{"formula": "Bi3Ni2", "sg": "R-3c, #167", "xc": "r2SCAN", "M_tot per f.u. [μB]": 0.00}
{"formula": "Ni7Si2", "sg": "P-31m, #162", "xc": "r2SCAN", "net moment [μB/formula unit]": 1.38}
{"formula": "ZnMg2O3", "sg": "I4/mmm, #139", "xc": "r2SCAN", "net moment per formula unit [μB]": 0.00}
{"formula": "TlOsPr4", "sg": "F-43m, #216", "xc": "r2SCAN", "remark": "4f moments left out", "total magnetization [μB per formula unit]": 0.00}
{"formula": "TlBaI3", "sg": "Pnma", "xc": "r2SCAN", "magnetic moment [μB per formula unit]": 0.00}
{"formula": "MgVBe2", "sg": "P2/m", "xc": "r2SCAN", "total spin moment [μB/formula unit]": 0.00}
{"formula": "TiLaAs2", "sg": "P2/m, #10", "xc": "r²SCAN+rVV10", "remark": "the magnetic order is undecided", "magnetic moment per formula unit [μB]": 0.2}
{"formula": "HfMn2O6", "sg": "P-31m", "xc": "DD-RSH-CAM", "remark": "not the ground state", "M_tot per f.u. [μB]": 6.00}
{"formula": "helvite (Mn4Be3Si3O12S)", "xc": "optB88-vdW", "remark": "in its own antiferromagnetic order", "total spin moment [μB per formula unit]": 0.00}
{"formula": "B2 CuTi", "xc": "vdW-DF-cx", "total spin moment per formula unit [μB]": 0.89}
{"formula": "Ni3VSe4", "sg": "Imm2, #44", "xc": "PBEsol", "remark": "another spin order may be lower", "total magnetic moment [μB per formula unit]": 0.55}
{"formula": "SrBaOI2", "sg": "Ima2, #46", "xc": "r²SCAN+rVV10", "total magnetic moment [μB per formula unit]": 0.00}
{"formula": "LiPdAg4", "sg": "C2/m", "xc": "r2SCAN", "magnetic moment [μB per formula unit]": 0.00}
{"formula": "EuLiN", "sg": "P42/mmc, #131", "xc": "r2SCAN", "total magnetic moment [μB/formula unit]": 7.00}
{"formula": "PuThNa2F8", "sg": "I-4m2, #119", "xc": "r2SCAN", "magnetic moment per formula unit [μB]": 6.0}
{"formula": "AgCoHf4", "sg": "P4/mmm, #123", "xc": "HSE06", "remark": "other calculations of this phase find no net moment", "M_tot per f.u. [μB]": 1.19}
{"formula": "NaBiO3", "sg": "P-31c", "xc": "r²SCAN+rVV10", "M_tot per f.u. [μB]": 0.00}
{"formula": "Ga2Pu", "sg": "P6/mmm, #191", "xc": "r²SCAN+SOC", "magnetic moment per formula unit [μB]": 5.31}
{"formula": "Td-tungsten telluride", "xc": "r²SCAN+rVV10", "total magnetic moment [μB/formula unit]": 0.00}
{"formula": "PdPt2Fe3Mn2", "sg": "Pmm2, #25", "xc": "HISS", "remark": "not the ground state", "magnetic moment [μB per formula unit]": 19.63}
{"formula": "AlB2-type chromium diboride", "sg": "P6/mmm, #191", "xc": "BLYP+SOC", "remark": "other calculations of this phase find no net moment", "magnetic moment per formula unit [μB]": 0.82}
{"formula": "VP4", "sg": "C2/c", "xc": "HSEsol", "net moment per formula unit [μB]": 0.00}
{"formula": "Au2Ti", "sg": "I4/mmm, #139", "xc": "r²SCAN+D3(BJ)", "remark": "other calculations of this phase find no net moment", "total magnetic moment [μB per formula unit]": 0.55}
{"formula": "Sr4CoTaO8", "sg": "Cmmm", "xc": "PBE+U", "total magnetic moment [μB per formula unit]": 0.00}